First-principles data

According to PET-OMAD-S (machine-learned potential), rhombohedral Hf2ZrN2 (R-3m) has a volume of the unit cell (hexagonal axes, Z = 3) of 206.8 Å³.
At the r²SCAN+rVV10 level, tetragonal BaAg6Sn2 (P4/mmm) shows a cell volume (9 atoms) of 201.4 Å³.
At the GGA-PBEsol level, Sc2SnSiO7 (Cm) shows a unit cell volume (Z = 2) of 283.1 Å³.
According to GGA-PBEsol, orthorhombic Nb8B4Sn2SeS (Imm2) has a unit cell volume (32 atoms) of 485.9 Å³ and a volume per atom of 15.19 Å³.